With G0W0 from r2SCAN, with spin-orbit coupling where it matters, averaged at 300 K, over all directions, we obtain for chalcopyrite ZnSiAs2 a mean hole mass by G0W0 of 0.36 mₑ.
With G0W0 from r2SCAN, with spin-orbit coupling where it matters, averaged at 300 K, over all directions, we obtain for trigonal ZnGeTe2 [P3m1] a mean hole mass by G0W0 of 0.48 mₑ.